First-principles data

We ran derived from HSE06, and from the study of doping limits (r2SCAN, against HSE06's band edges) on Ag2MgSnTe4 (I-42m) and found that its span between the two doping limits is 0.44 eV.